Calculated properties

According to hybrid DFT (HSE06), K₂TaCl₆ (potassium tantalum chloride) in I4/mmm has a theoretical least direct gap of 1.37 eV.
According to r2SCAN+rVV10, Tl₃InCl₆ (thallium indium chloride) in P4₂/m has a theoretical least direct gap of 3.47 eV and a theoretical band gap with spin-orbit coupling of 3.23 eV.